First-principles data

Formula  Functional  Remark  Total thermal conductivity κ$_{tot}$ at 100 K [W/(m·K)]  Total thermal conductivity κ$_{tot}$ at 150 K [W/(m·K)]  Total thermal conductivity κ$_{tot}$ at 200 K [W/(m·K)]  Total thermal conductivity κ$_{tot}$ at 250 K [W/(m·K)]  Total thermal conductivity κ$_{tot}$ at 400 K [W/(m·K)]  Total thermal conductivity κ$_{tot}$ at 500 K [W/(m·K)]
amorphous Ni63B37  DFT (r2SCAN)  a learned potential made the glass; this method failed its lab check  2.19  3.15  4.04  4.90  7.45  9.16
amorphous Zr76Ni24  DFT (r2SCAN)  a learned potential made the glass; this method failed its lab check  2.08  2.93  3.75  4.57  7.05  8.72